CuMgSn in F-43m was studied in r²SCAN, where its ρ equals 5.82 g/cm³, its decomposition energy (negative if stable) equals -33 meV/atom, its cohesive energy equals 3.14 eV per atom and its DOS(E_F) equals 0.33 per eV per atom.

CaZn8 in I4/mmm was studied in r²SCAN (remark: elastically unstable), where its ρ equals 6.39 g/cm³.

Ca2Ga3Pt4Sb in P-4m2 was studied in r²SCAN (remark: elastically unstable), where its ρ equals 10.1 g/cm³.

Within r²SCAN+rVV10, La2Sb4Zn in P-4m2 is found to have a ρ of 6.93 g/cm³, a decomposition energy (negative if stable) of -44 meV/atom, a cohesive energy of 3.99 eV per atom and a DOS(E_F) of 0.37 per eV per atom.

CoAlO3 in R32 was studied in r²SCAN+U, where its ρ equals 5.23 g/cm³ and its decomposition energy (negative if stable) equals 37 meV/atom.

Within r²SCAN+rVV10, 55.8HfO2-16.3Al2O3-27.9SiO2 glass (mol%) (remark: a learned potential made the glass) is found to have a mass density of 6.20 g/cm³.

YCuSb2 in P4/nmm was studied in r²SCAN, where its ρ equals 7.19 g/cm³.

amorphous Si39Ge31Te30 was studied in r²SCAN+rVV10 (remark: a learned potential made the glass), where its mass density equals 4.470 g/cm³, its Young's modulus equals 56.994 GPa, its average CN equals 3.387, its bond length averaged over all bonds equals 2.487 angstrom and its per-atom formation energy equals 0.124 eV per atom.